We ran Meep, on r2SCAN on Dy2BC [C2/m] and found that its photomask dense-line image contrast is 98.7 % and its mask ΔBF between two pitches is 6.1 nm.